Nb2MoCr (P4/mmm) | r2SCAN meta-GGA | perceptual lightness L* 81 | redness (a*) -1 | CIELAB b* 0.00 | C* value in CIELAB color space 1
AgZn₂ (Fd3̄m, #227) | r2SCAN meta-GGA | perceptual lightness L* 86 | redness (a*) 0.00 | CIELAB b* 0.00 | C* value in CIELAB color space 1
Zr₃Pd₇Si₄ (C2/m, #12) | r2SCAN meta-GGA | perceptual lightness L* 78 | redness (a*) -2 | CIELAB b* 3 | C* value in CIELAB color space 4
CaPdGe₂ (Immm, #71) | r2SCAN meta-GGA | perceptual lightness L* 77 | redness (a*) 2 | CIELAB b* 4 | C* value in CIELAB color space 5
K3Y2HfS6 (C2/m) | r2SCAN meta-GGA | perceptual lightness L* 45 | redness (a*) -4 | CIELAB b* -5 | C* value in CIELAB color space 7
Sr6Rh2Ag (P-31m) | r2SCAN meta-GGA | perceptual lightness L* 77 | redness (a*) -1 | CIELAB b* 3 | C* value in CIELAB color space 3
Mg₃Bi (Pm3̄m, #221) | r2SCAN meta-GGA | perceptual lightness L* 84 | redness (a*) 2 | CIELAB b* 0.00 | C* value in CIELAB color space 2
Ti₂Pd₂Cu₃ (C2/m, #12) | r2SCAN meta-GGA | perceptual lightness L* 76 | redness (a*) 1 | CIELAB b* -1 | C* value in CIELAB color space 1
YAuZnGa₂ (I4̄m2, #119) | r2SCAN meta-GGA | perceptual lightness L* 74 | redness (a*) 4 | CIELAB b* 0.00 | C* value in CIELAB color space 4
Ba₂SrSbN (P4/mmm, #123) | r2SCAN+rVV10 | perceptual lightness L* 62 | redness (a*) 0.00 | CIELAB b* -1 | C* value in CIELAB color space 1
La₄Mg₃Ga (P4/mmm, #123) | r2SCAN meta-GGA | perceptual lightness L* 81 | redness (a*) 0.00 | CIELAB b* 1 | C* value in CIELAB color space 1
Cu3HfTe4 (P-43m) | r2SCAN+rVV10 | perceptual lightness L* 61 | redness (a*) -4 | CIELAB b* -12 | C* value in CIELAB color space 12
Sc₃AgN (Imma, #74) | r2SCAN meta-GGA | perceptual lightness L* 70 | redness (a*) -2 | CIELAB b* 3 | C* value in CIELAB color space 4
ZrAu (P4/mmm) | r2SCAN meta-GGA | perceptual lightness L* 76 | redness (a*) 5 | CIELAB b* 7 | C* value in CIELAB color space 8
LaIrZn (Pnma) | r2SCAN meta-GGA | perceptual lightness L* 79 | redness (a*) -2 | CIELAB b* 1 | C* value in CIELAB color space 3
FrKTe₄ (P4/mmm, #123) | r2SCAN+rVV10 | perceptual lightness L* 86 | redness (a*) 0.00 | CIELAB b* 0.00 | C* value in CIELAB color space 0.00